Computed values

We ran DFT (r2SCAN) on the Zn3Ni/HfO2 interface (remark: a learned potential made the glass; this method failed a lab check: effective work function on HfO₂) and found that its effective work function is 3.944 eV. We ran DFT (r2SCAN) on Sr8Ca (I4/mmm) and found that its net moment is 0.16 μB per atom. When Ca3Te2S (No. 164) is calculated with hybrid DFT (HSE06), the electronic permittivity is 5.46, the refractive index is 2.34, the birefringence is 0.021, the reflectance below the gap is 0.160 and the electronic polarisability is 24.6 Å³ per formula unit. When SnCaGeO5 (No. 15) is calculated with DFT (r2SCAN), the distance to the next valence band is 0.15 eV.